Calculated properties

When MgHgZn2Se4 (I-42m) is calculated with r2SCAN+rVV10, the cell volume is 397.0 Å³ and the number of formula units Z is 2.
We ran r2SCAN+U on GaV3O8 (Cm) and found that its unit cell volume is 273.1 Å³ and its number of formula units Z is 2.